According to PET-MAD-S 1.6 (machine-learned potential), CdCl2 (P42/mnm) has a unit cell volume (Z = 2) of 153.0 Å³.